Crystal	Space group	Functional	Remark	Result
H4POCl	P1	r²SCAN+D4	-	net moment m per formula unit 0.00 Bohr magnetons
Mn3In2Al4Te7Se5	Pmm2	r²SCAN+rVV10	-	net moment per formula unit 0.00 μB
Gd2YH4	I4/mmm	r2SCAN meta-GGA	-	net magnetic moment 16.14 μB per formula unit
Hf2WTiO8	Cmm2	optB88-vdW	another spin order may be lower	net moment 1.99 μB/formula unit